formula; space group; case; method; computed band gap [eV]
Sc4ZrAg5; P4/mmm; (110) surface, 4.7 Å film; HSE06; 0.00
HfTaSi; P4/nmm, no. 129; -; HISS; 0.00
CdP4O11; P-1, no. 2; -; HSE06; 6.49
C10H8N2OS2; P-1; -; HSE06; 3.38
FeNpI6; P-31m, no. 162; -; r²SCAN+U+rVV10; 1.02
Hf3ZrN3; I-43m, no. 217; -; HSE06; 0.00
BaPdTe; -; (110) thin film, thickness t ≈ 11 Å (ordered-cell indices), Ca substitution at the outermost Ba sites; HSE06; 1.22
Mn2MoN; R3m, no. 160; +2% biaxial (11-20) strain at constant perpendicular cell length; HSE06; 0.00